{"compound": "monoclinic Ti4TaMo", "space_group": "C2/m", "method": "DFT (r2SCAN)", "electronic density of states N(EF) with SO coupling [per eV per atom]": 1.19}
{"compound": "monoclinic Ba2Ir2InSn3", "space_group": "Cm", "method": "DFT (r2SCAN)", "electronic density of states N(EF) with SO coupling [per eV per atom]": 0.51}
{"compound": "orthorhombic Ba2Pd2Bi3", "space_group": "Cmcm", "method": "r²SCAN+rVV10", "electronic density of states N(EF) with SO coupling [per eV per atom]": 0.42}
{"compound": "cubic Gd4IrIn", "space_group": "F-43m", "method": "DFT (r2SCAN)", "electronic density of states N(EF) with SO coupling [per eV per atom]": 0.71}
{"compound": "tetragonal BaPtAgSb2", "space_group": "P4/nmm", "method": "r²SCAN+rVV10", "electronic density of states N(EF) with SO coupling [per eV per atom]": 0.28}
{"compound": "orthorhombic IrAu2Zn3", "space_group": "Cmmm", "method": "DFT (r2SCAN)", "electronic density of states N(EF) with SO coupling [per eV per atom]": 0.25}
{"compound": "monoclinic NaTl3U2Te6", "space_group": "C2/m", "method": "r²SCAN+rVV10", "electronic density of states N(EF) with SO coupling [per eV per atom]": 0.18}
{"compound": "tetragonal Sc3HfZn2", "space_group": "P4/mmm", "method": "DFT (r2SCAN)", "electronic density of states N(EF) with SO coupling [per eV per atom]": 0.86, "cohesive energy with SOC [eV atom⁻¹]": 3.74}
{"compound": "CdIn4Sb4Se", "space_group": "R3m", "method": "r²SCAN+rVV10", "electronic density of states N(EF) with SO coupling [per eV per atom]": 0.002}
{"compound": "Li4TaO5", "space_group": "I4/m", "method": "DFT (r2SCAN)", "electronic density of states N(EF) with SO coupling [per eV per atom]": 0.21, "cohesive energy with SOC [eV atom⁻¹]": 5.18}
{"compound": "hexagonal Hf3Ti3CoTe2", "space_group": "P-62m", "method": "DFT (r2SCAN)", "electronic density of states N(EF) with SO coupling [per eV per atom]": 0.64}
{"compound": "tetragonal CoPd2Pt9", "space_group": "P4/mmm", "method": "DFT (r2SCAN)", "electronic density of states N(EF) with SO coupling [per eV per atom]": 1.28}
{"compound": "MgPd2Sb2", "space_group": "Pmmn", "method": "DFT (r2SCAN)", "electronic density of states N(EF) with SO coupling [per eV per atom]": 0.51}
{"compound": "orthorhombic LaPtZn", "space_group": "Pnma", "method": "DFT (r2SCAN)", "electronic density of states N(EF) with SO coupling [per eV per atom]": 0.68, "cohesive energy with SOC [eV atom⁻¹]": 4.45}
{"compound": "Sr2Pt4Al3Ge", "space_group": "P-4m2", "method": "DFT (r2SCAN)", "electronic density of states N(EF) with SO coupling [per eV per atom]": 0.48}
{"compound": "tetragonal Cr2FePt9", "space_group": "P4/mmm", "method": "DFT (r2SCAN)", "electronic density of states N(EF) with SO coupling [per eV per atom]": 1.02, "cohesive energy with SOC [eV atom⁻¹]": 5.13}